Computed values

[r2SCAN] GaNiLa in P21/c: total magnetic moment per formula unit = 0.00 μB
[r2SCAN+U] Ru2MnO6 in P42/mnm: net magnetic moment = 0.00 μB/formula unit
[r2SCAN] Ru3Mo in P-6m2: total magnetic moment = 0.00 μB per formula unit
[r2SCAN] Mg2In in P-62m: magnetic moment per formula unit = 0.00 μB
[r2SCAN] CoCsO2 in Cmce: net magnetic moment = 0.00 μB/formula unit
[r2SCAN] Ba2Sb2Te5 in P21: net moment per formula unit = 0.00 μB
[PBEsol] VGaMgS3Se in Cm (remark: another spin order may be lower): total spin moment per formula unit = 2.00 μB
[r2SCAN] TaCu2O4 in P-1: total spin moment = 0.50 μB per formula unit